formula & space group & method & density of states at the Fermi level [per eV per atom] \\
\hline
Sc4SnTe3 & I4/mmm & r2SCAN+rVV10 & 0.50 \\
LiZr$_3$In$_4$ & P4/mmm, No. 123 & r2SCAN & 0.49 \\
ScMgAg & P-62m, No. 189 & r2SCAN & 0.84 \\
CaLa2PdPt2Sn3 & Amm2 & r2SCAN & 0.35 \\
HfPt$_2$Zn$_2$ & Fddd, No. 70 & r2SCAN & 0.16 \\
Y$_2$MgAu$_3$ & P-3m1, No. 164 & r2SCAN & 0.49 \\
Eu2P3O10 & Cm & r2SCAN & 0.74 \\
Pd$_6$AgZn$_5$ & Immm, No. 71 & r2SCAN & 0.21 \\
Sr$_2$Pd$_4$Sn$_3$Ge & P-4m2, No. 115 & r2SCAN & 0.49 \\
SrCu$_2$Zn$_2$ & I4/mmm, No. 139 & r2SCAN & 0.49 \\
FeIrAs$_4$ & P2/m, No. 10 & r2SCAN & 0.15 \\
Y3Rh2IrSn3 & P-62m & r2SCAN & 0.95 \\
PdAu$_6$Zn$_2$ & C2/m, No. 12 & r2SCAN & 0.26 \\
ZrRhGa$_2$ & Cmcm, No. 63 & r2SCAN & 0.43 \\
YB$_4$ & P4/mbm, No. 127 & r2SCAN & 0.099 \\
Ce$_6$Pd$_6$P$_{17}$ & I-43m, No. 217 & r2SCAN & 0.25 \\